Ni7GaSb2 [I4/mmm] by DFT (r2SCAN) => cell volume V 274.2 Å³, number of atoms in the cell 20
K2Ni3Se4 [Fddd] by DFT (r2SCAN) => cell volume V 1680 Å³, number of formula units Z 8
mercury(II) sulfate (HgSO₄) [Pmn2₁] by MACE-MPA-0 (machine-learned potential) => volume of the conventional unit cell (Z = 2) 165.6 Å³
Mn₄Rh₄C [I4/mmm] by DFT (r2SCAN) => unit cell volume (Z = 2) 237.1 Å³, volume per atom 13.17 Å³
BaCaSn₂O₆ [P4/mmm] by MACE-MPA-0 (machine-learned potential) => volume of the unit cell (10 atoms) 140.4 Å³, volume per atom 14.04 Å³
Al₇GaAs₈ [Pm] by PET-MAD-S 1.6 (machine-learned potential) => cell volume V 366.4 Å³, number of formula units Z 1, volume per atom 22.90 Å³
Cd2MgSe3 [Immm] by PET-OMat-S (machine-learned potential) => volume of the unit cell (Z = 2) 274.6 Å³
BeBrCl [Ima2] by PET-OMAD-S+D3(BJ) (machine-learned potential) => cell volume V (12 atoms) 272.9 Å³, volume per atom 22.74 Å³
GeTeO₄ [Cmmm] by DFT (PBE) => cell volume V 147.2 Å³, number of formula units Z 2
PrTi₃Bi₄ [Fmmm] by DFT (r2SCAN) => conventional cell volume 1556 Å³, number of atoms in the cell 64
Sr₃Bi₂Fe₂O₉ [I4/mmm] by r2SCAN+U => cell volume 470.1 Å³, number of atoms in the cell 32, volume per atom 14.69 Å³
La₃TeO₇ [Cmcm] by DFT (r2SCAN) => cell volume (Z = 4) 690.8 Å³